DFT results

formula, space group, system, method, remark, result
orthorhombic ordered Ga0.2Al0.8Sb, Imm2, -, r2SCAN and r2SCAN+rVV10, -, index of refraction for a-polarized light 3.315; n (E ∥ b) 3.298; refractive index for polarisation parallel to the c-axis 3.303
Ga2BN2P, Imm2, -, r2SCAN, -, lowest Γ-point phonon frequency excluding acoustic modes (imaginary reported as negative) 183.5 cm^-1; mean phonon thermal conductivity κ_ph at a temperature of 300 K 81.31 W/(m K); average lattice thermal conductivity of the isotopically pure crystal at 300 K 86.92 W/(m K)
orthorhombic Al2N2O3SiSr, P212121, -, r2SCAN, signs depend on the cell's orientation, electronic part of the linear electro-optic coefficient r52 0.29 pm/V; electronic part of the linear electro-optic coefficient r41 0.29 pm/V; electronic part of the linear electro-optic coefficient r63 0.28 pm/V
rhombohedral AlPSi, R3m, calculated at 300 K, r2SCAN, -, cutoff frequency for 50% of the phonon heat transport 103 cm^-1; cutoff frequency for 90% of the phonon heat transport 204 cm^-1
La3FeAl3Ge2, P-62m, -, r2SCAN, -, La 5d orbital occupancy per atom 2.3; occupied La 5d band centre relative to E_F -2.35 eV; La 4f orbital occupancy per atom 0.2; occupied La 4f band centre relative to E_F -1.61 eV; Fe 3d orbital occupancy per atom 6.7; occupied Fe 3d band centre relative to E_F -2.40 eV
monoclinic Co3(C4O4)2(OH)2, C2/m, -, r2SCAN, -, onset of opposite-spin states below the top of the valence band 0.31 eV; energy separation between the spin-up and spin-down conduction band minima 1.13 eV
K2Li4AsSb, Pmm2, -, PBEsol, doubtful, static relative permittivity 11.7
Al2MgO4 spinel, Fd-3m, "(111) biaxial strain, ε = -0.8%", PBEsol, -, calculated band gap E_g 5.29 eV